First-principles data

Ni3CuSi2 (space group P6/mmm) by MGGAC => density of states within about 0.2 eV of the Fermi level 0.448 states/eV per atom
Ge2Mn2Y (space group I4/mmm), (1 0 3) face, Mn-terminated, with Ge beneath by r2SCAN meta-GGA => outer atoms move out from slab middle (Mn) -0.14 Å